First-principles data

NaMnAs (space group P4/nmm), at 4.5 GPa; GGA-PBEsol; mean density of states in a window of roughly ±0.2 eV centred on EF: 0.507 states/eV per atom; spin polarisation in the vicinity of the Fermi level: 13.33 %; Hill shear modulus: 35.38 GPa; isotropic Young's modulus in the Voigt–Reuss–Hill (VRH) scheme: 92.17 GPa; C11: 118.5 GPa; C12: 84.01 GPa
half-Heusler TmPtSb; WC; mean density of states in a window of roughly ±0.2 eV centred on EF: 5.660 states/eV per atom; average band velocity magnitude at EF: 0.485 10⁵ m/s; spin polarisation in the vicinity of the Fermi level: -91.65 %; largest atomic spin magnetic moment: 1.498 Bohr magnetons
Sc2OsNi (space group P4/mmm, No. 123); HSEsol (remark: doubtful); mean density of states in a window of roughly ±0.2 eV centred on EF: 0.278 states/eV per atom
Hf2ZrN (space group Immm); GGA-PBEsol; mean density of states in a window of roughly ±0.2 eV centred on EF: 0.683 states/eV per atom; average band velocity magnitude at EF: 3.039 10⁵ m/s
TaAu2 (space group Immm, No. 71); r²SCAN; mean density of states in a window of roughly ±0.2 eV centred on EF: 0.365 states/eV per atom; average band velocity magnitude at EF: 5.077 10⁵ m/s
Nb2WSiGe5 (space group C2, No. 5); GGA-PBEsol; mean density of states in a window of roughly ±0.2 eV centred on EF: 0.347 states/eV per atom; Hill shear modulus: 126.6 GPa; isotropic Young's modulus in the Voigt–Reuss–Hill (VRH) scheme: 305.6 GPa; νH: 0.207; longitudinal sound speed in the polycrystalline material: 6.105 km/s; polycrystalline shear wave velocity: 3.712 km/s
Sc4BAs2 (space group I4/mmm, No. 139), same cell size and shape as Sc4BSb2; r²SCAN; mean density of states in a window of roughly ±0.2 eV centred on EF: 0.702 states/eV per atom
YAuAgIn (space group F-43m, No. 216); DFT-LDA; mean density of states in a window of roughly ±0.2 eV centred on EF: 0.384 states/eV per atom; average band velocity magnitude at EF: 7.495 10⁵ m/s
SbTe2 (space group C2/m, No. 12), same cell size and shape as AsTe2; TASK; mean density of states in a window of roughly ±0.2 eV centred on EF: 0.403 states/eV per atom
CoCuAuNi2 (space group P4mm, No. 99), (001) biaxial strain, ε = +1.6%; HISS; mean density of states in a window of roughly ±0.2 eV centred on EF: 0.223 states/eV per atom; spin polarisation in the vicinity of the Fermi level: -9.98 %; largest atomic spin magnetic moment: 1.888 Bohr magnetons
Mn3CoGa4 (space group P4/mmm, No. 123), (110) biaxial strain, ε = +2%; BEEF-vdW; mean density of states in a window of roughly ±0.2 eV centred on EF: 0.444 states/eV per atom; spin polarisation in the vicinity of the Fermi level: -19.45 %; largest atomic spin magnetic moment: 2.533 Bohr magnetons
Y4Ag3Hg (space group P4/mmm); mTASK; mean density of states in a window of roughly ±0.2 eV centred on EF: 0.511 states/eV per atom
Ta2NbCN2 (space group Pm, No. 6), +4.5% shear deformation between [100] and [010]; HSE; mean density of states in a window of roughly ±0.2 eV centred on EF: 0.169 states/eV per atom; energy relative to the unstrained structure: 12.05 meV/atom; τ: 7.327 GPa
(100)-oriented Ir3Co surface (space group I4/mmm, No. 139), 3.7 Å slab; HSE; mean density of states in a window of roughly ±0.2 eV centred on EF: 0.549 states/eV per atom; spin polarisation in the vicinity of the Fermi level: -12.45 %; largest atomic spin magnetic moment: 2.305 Bohr magnetons
(100)-oriented SrZn2Ge2 surface (space group P4/nmm, No. 129), 8.7 Å slab; GGA-PBEsol; mean density of states in a window of roughly ±0.2 eV centred on EF: 0.320 states/eV per atom
MnGaGe (space group P4/nmm, No. 129), (001) in-plane biaxial strain of +3.6%, no out-of-plane cell relaxation; WC; mean density of states in a window of roughly ±0.2 eV centred on EF: 0.760 states/eV per atom; spin polarisation in the vicinity of the Fermi level: -49.02 %; largest atomic spin magnetic moment: 1.776 Bohr magnetons; spin-orbit-induced magnetic anisotropy energy (positive for an easy axis): 0.072 meV/atom; E_MCA/V (easy axis positive): 0.740 MJ/m³; local orbital moment on the most magnetic species: 0.035 Bohr magnetons; vs experiment: unstrained MnGaGe (Cu2Sb type, P4/nmm): ordered moment 1.66 μB (for Mn, M(I) site)
(10-10)-oriented NbMoSi surface (space group P-62m, No. 189), 17.9 Å slab; DFT-LDA; mean density of states in a window of roughly ±0.2 eV centred on EF: 0.534 states/eV per atom
Cu2PS4 (space group I-42m); r2SCAN+D3(BJ)-ATM; mean density of states in a window of roughly ±0.2 eV centred on EF: 0.901 states/eV per atom
Hf3PO (space group Cmcm, No. 63); HISS; mean density of states in a window of roughly ±0.2 eV centred on EF: 0.360 states/eV per atom
V6RuCo (space group Pm-3, No. 200); BEEF-vdW; mean density of states in a window of roughly ±0.2 eV centred on EF: 0.912 states/eV per atom
InCu (space group Cmcm, No. 63); mBEEF; mean density of states in a window of roughly ±0.2 eV centred on EF: 0.335 states/eV per atom; average band velocity magnitude at EF: 10.99 10⁵ m/s
NiAgAl4 (space group P4/mmm, No. 123); AM05; mean density of states in a window of roughly ±0.2 eV centred on EF: 0.363 states/eV per atom
Cu5Sn (space group R32, No. 155), +2.25% shear deformation between [1-100] and [0001]; GGA-PBEsol; mean density of states in a window of roughly ±0.2 eV centred on EF: 0.281 states/eV per atom; energy relative to the unstrained structure: 1.059 meV/atom; τ: 1.179 GPa
LaOs2Ga2C (space group P4/mmm, No. 123); r²SCAN; mean density of states in a window of roughly ±0.2 eV centred on EF: 0.506 states/eV per atom